When monoclinic Y3Zn2CdIn6 [C2/m] (-1% axial strain in the [010] direction) is calculated with PET-OMAD-S (machine-learned potential), the lowest optical phonon frequency at Γ (imaginary shown as negative) is -40.77 cm⁻¹.
When rhombohedral In2O3 is calculated with BLYP, the average electron effective mass is 0.10 m_e. Measurements on In2O3 (Ia-3) find an electron mass of 0.3 m_e (density-of-states).
When a N dopant on a S site (N_{S}) in tetragonal Cu2InAlS4 [I-42m] is calculated with r2SCAN with HSE06 band edges (remark: further charges may be stable), the zero-phonon line for electron capture in charge state 0 is 1.09 eV, the reorganization energy for electron capture by the q = 0 defect is 0.17 eV, the mean phonon energy ħω for electron capture at q = 0 is 39 meV, the lower-bound Huang-Rhys factor for capture of an electron by the defect with charge 0 is 4.3, the classical energy barrier to non-radiative electron capture by the defect in charge state 0 is 1.27 eV and the photoluminescence peak energy for radiative recombination of a conduction-band electron with the defect in charge state 0 is 0.92 eV.
We ran r2SCAN + SOC on cubic Rb2PbCl6 [Fm-3m] and found that its intrinsic conductivity normalised by the relaxation time τ at 900 K is 0.0013 ×10¹⁸ per Ω m s.
When a neutral missing Y atom (v_{Y}) (site 2 of 3) in hexagonal Y7Rh3 [P63mc] (simulation box of 40 atoms) is calculated with PBEsol, the mean density of states in a window of roughly ±0.4 eV centred on EF is 0.978 states/eV per atom.
We ran r2SCAN on monoclinic Fe2CoPt2 [C2/m] and found that its maximum ρλ over the transport axes is 12.3 ×10⁻¹⁶ Ω m² and its degree of transport spin polarisation is 65 %.
We ran r2SCAN with HSE06 band edges on a Zr dopant on an In site (Zr_{In}) in rhombohedral InF3 [R-3c] (at the chemical potential limit most favorable to the defect) (remark: further charges may be stable) and found that its defect formation energy with EF halfway between the VBM and CBM is -2.15 eV.
When triclinic K7(P6O18)(NO3)·H2O [P1] is calculated with r2SCAN, the H 1s orbital occupancy per atom is 0.4, the centroid of the occupied H 1s PDOS (E_VBM = 0) is -6.54 eV, the O 2p orbital occupancy per atom is 5.0 and the centroid of the occupied O 2p PDOS (E_VBM = 0) is -2.75 eV.